DFT results

According to OFR2, LuAlTa2O8 [P2] has a volume of the unit cell (12 atoms) of 135.1 Å³.
According to r²SCAN, rhombohedral SrIrZn<sub>2</sub> [R-3m, no. 166] has a cell volume V (hexagonal axes) of 258.7 Å³ and a number of atoms in the cell of 12.
At the GGA-PBE level, trigonal Ti<sub>3</sub>W<sub>3</sub>Al<sub>2</sub>C<sub>4</sub> [P-3m1, no. 164] shows a cell volume of 148.7 Å³, a number of formula units Z of 1 and a volume per atom of 12.39 Å³.
According to r²SCAN, hexagonal Zr<sub>6</sub>MnIn<sub>2</sub> [P-62m, no. 189] has a volume of the unit cell (9 atoms) of 199.2 Å³.
According to r²SCAN, trigonal TaNbC [P3m1, no. 156] has a cell volume (Z = 1) of 42.20 Å³.
According to r2SCAN+rVV10, orthorhombic CuTiSbS<sub>4</sub> [Pnma, no. 62] has a unit cell volume of 582.1 Å³ and a number of atoms in the cell of 28.
According to DFT-LDA, B2 IrAl [Pm-3m, no. 221] has a unit cell volume of 26.21 Å³ and a number of atoms in the cell of 2.
At the r²SCAN level, tetragonal Cd<sub>3</sub>Pt<sub>4</sub>Cu [I4/mmm, no. 139] shows a unit cell volume of 258.0 Å³ and a number of formula units Z of 2.
According to r²SCAN, tetragonal KAlHf<sub>2</sub>O<sub>6</sub> [P4/mmm, no. 123] has a unit cell volume of 130.7 Å³, a number of atoms in the cell of 10 and a volume per atom of 13.07 Å³.
At the HSE level, orthorhombic Mo<sub>2</sub>CSi [Pmm2, no. 25] shows a volume of the unit cell of 50.37 Å³, a number of formula units Z of 1 and a volume per atom of 12.59 Å³.
At the DFT-LDA level, cubic BN [F-43m, no. 216] shows a cell volume of 46.08 Å³ and a number of formula units Z of 4.
According to r²SCAN, Ag2MgGeTe4 [I-42m] has a unit-cell volume of 511.0 Å³ and a number of formula units Z of 2.
According to r²SCAN, rhombohedral Li<sub>2</sub>Pd<sub>2</sub>Sn [R3m, no. 160] has a unit cell volume (hexagonal axes, 30 atoms) of 457.8 Å³.
At the SevenNet-l3i5 (machine-learned potential) level, rhombohedral Ti<sub>2</sub>CoCuAl<sub>4</sub> [R-3m, no. 166] shows a volume of the unit cell (hexagonal axes, Z = 3) of 337.1 Å³.
According to r²SCAN, monoclinic Ag<sub>2</sub>Cu(SO<sub>4</sub>)F<sub>2</sub> [Cm, no. 8] has a unit cell volume (Z = 2) of 265.8 Å³.
According to PET-OMAD-S+D3(BJ) (machine-learned potential), triclinic Ag<sub>2</sub>Hg<sub>2</sub>P<sub>2</sub>Se<sub>5</sub>S<sub>3</sub> [P1, no. 1] has a unit cell volume of 303.1 Å³ and a number of atoms in the cell of 14.